Computed values

HSE06+SOC run on YNbN2 in P63/mmc finished: ni at 300 K = 8.3e+15 cm⁻³, ni at 600 K = 7.6e+17 cm⁻³, ni at 900 K = 4.6e+18 cm⁻³
r2SCAN+SOC run on PtSnSe4 in P2/m (remark: The undoped crystal's own electrons and holes change the coefficient by 10 μV/K or more up to 10¹⁸ per cm³ at 600 K and up to 10¹⁹ at 900 K, and the second set's often at heavier doping and lower temperature too. Those values hang on the gap, and on giving electrons and holes the same relaxation time. r2SCAN usually makes a gap too narrow. HSE06 gives these bands a gap of 0.86 eV) finished: ni at 300 K = 1.3e+15 cm⁻³, ni at 600 K = 7e+17 cm⁻³, ni at 900 K = 7.7e+18 cm⁻³
r2SCAN+SOC run on K2AgVS4 in No. 70 finished: ni at 900 K = 6.3e+16 cm⁻³
r2SCAN+SOC run on ZnGa3ON3 in No. 1 finished: ni at 900 K = 1.8e+15 cm⁻³
HSE06+SOC run on Zn2Sn2SbP3 in No. 5 finished: ni at 600 K = 5.7e+14 cm⁻³, ni at 900 K = 4e+16 cm⁻³
HSE06+SOC run on BaGe2P2 in No. 105 finished: ni at 600 K = 1.8e+14 cm⁻³, ni at 900 K = 2.4e+16 cm⁻³
HSE06+SOC run on ScAgSn in P-62m finished: ni at 300 K = 3.9e+20 cm⁻³, ni at 600 K = 4.5e+20 cm⁻³, ni at 900 K = 5.2e+20 cm⁻³
r2SCAN+SOC run on Zr3Ni4Bi2Sb2 in I-42m (remark: The undoped crystal's own electrons and holes change the coefficient by 10 μV/K or more up to 10¹⁸ per cm³ at 600 K and up to 10¹⁹ at 900 K, and the second set's often at heavier doping and lower temperature too. Those values, of which some even have their sign reversed, hang on the gap, and on giving electrons and holes the same relaxation time. HSE06 gives these bands a gap of 0.59 eV) finished: ni at 300 K = 7.1e+14 cm⁻³, ni at 600 K = 5.3e+17 cm⁻³, ni at 900 K = 7.1e+18 cm⁻³